Simulation summary

r2SCAN meta-GGA gives La3NS3 (Pnma) a maximum phonon frequency of 513 cm⁻¹, a frequency of the uppermost LO branch as q → 0 of 513 cm⁻¹, a centroid of the phonon DOS of 194 cm⁻¹, a θD (from mean phonon frequency) of 372 K, a width of the largest phonon bandgap of 44 cm⁻¹ and a vibrational zero-point energy of 36.1 meV per atom. r2SCAN+U predicts that Ni2CrTi3(PO4)6 (R3) (absolute temperature 600 K) has a lattice contribution to the thermal conductivity parallel to a of 2.3 W m⁻¹ K⁻¹, a b-direction phonon thermal conductivity kph of 2.3 W m⁻¹ K⁻¹ and a phonon thermal conductivity parallel to c of 2.1 W m⁻¹ K⁻¹. r2SCAN meta-GGA gives In2Ga6Sn (P-3m1) an average volume of indium atoms by Bader partitioning of 25.1 Å3, an average volume of gallium atoms by Bader partitioning of 19.6 Å3 and an average volume of tin atoms by Bader partitioning of 25.8 Å3. r2SCAN+SOC gives AgZn2MnSe4 (I-42m) an orbital moment μL of Ag for spins parallel to the c axis of 0.002 μ_B and an orbital moment per Ag atom (M ∥ a) of 0.007 μ_B. r2SCAN meta-GGA predicts that Pd2PtCu4 (Immm) has an average volume of palladium atoms by Bader partitioning of 15.2 Å3, an average volume of platinum atoms by Bader partitioning of 18.1 Å3 and an average volume of copper atoms by Bader partitioning of 11.5 Å3. r2SCAN+U gives a random alloy of Ni0.25Zn0.75WO4 (P2/c) a ΔHf of -2.05 eV/atom. r2SCAN meta-GGA gives cubic BaZrO3 (+1% [001] uniaxial strain) a ΔE vs. the undeformed cell of 1.268 meV per atom and a longitudinal stress in uniaxial tension (+) or compression (−) of 2.691 GPa. r2SCAN+rVV10 gives Ba4InO (Cmcm) an average volume of barium atoms by Bader partitioning of 35.2 Å3, an average volume of indium atoms by Bader partitioning of 61.9 Å3 and an average volume of oxygen atoms by Bader partitioning of 16.2 Å3. optB88-vdW predicts that PbGe2Br6 (C2/m) (remark: doubtful: it includes the strain energy of another functional's geometry) has a ΔHf of -0.99 eV/atom. HSE06 hybrid DFT predicts that SiO2 (R-3) has a theoretical bandgap energy of 7.44 eV. Experimentally, SiO2 (amorphous, fused silica) has a band gap of 8.9 eV. r2SCAN+rVV10 with HSE06 band edges predicts that Cmcm Fe3Al2Si4(010) on Pnma Sb2Se3(100) (remark: this method failed a lab check: a barrier's change between two metals on one substrate) has an n-type Schottky barrier of 0.494 eV and a p-type Schottky barrier of 0.846 eV. r2SCAN meta-GGA predicts that MnNi2Pt9 (P4/mmm) has a cohesive energy including spin-orbit coupling of 5.10 eV/atom. r2SCAN+rVV10 gives the Fe (110)–TaN-terminated ε-TaN-structured TaN (0001) interface a work of separation (WoS) of 3.25 J/m², a metal–substrate work of adhesion Wa (not exceeding 2σ_metal) of 3.25 J/m², a contact angle of 81.7 ° and an interfacial distance of 1.82 Å. r2SCAN meta-GGA predicts that YRh8P2 (C2/m) has a mean atomic volume of 14.8 A^3/atom. r2SCAN meta-GGA predicts that CaCd2In (Cmcm) has a volume-specific absorption cross-section σ_abs/V of a small sphere in H₂O (400–700 nm) of 11 μm²/μm³ and a volume-specific absorption cross-section σ_abs/V of a small sphere in H₂O (700–1350 nm) of 4.5 μm²/μm³. GW (G0W0@r2SCAN) gives MgSiAsP (I2_12_12_1) a theoretical min. direct gap of 2.24 eV, a spectral weight of the quasiparticle peak at the VBM of 0.77, a quasiparticle weight at the conduction band minimum of 0.79, a theoretical band gap in the presence of spin-orbit coupling of 2.22 eV and a theoretical smallest same-k valence-to-conduction gap with SOC of 2.22 eV.